{"compound": "Pd5Co2Fe", "space_group": "No. 6", "method": "DFT-PBEsol", "conventional cell volume [Å³]": 106.6, "number of atoms in the cell": 8, "volume per atom [Å³]": 13.32}
{"compound": "Al5CuTiHf", "space_group": "No. 25", "method": "DFT (r2SCAN)", "unit cell volume (Z = 1) [Å³]": 124.6}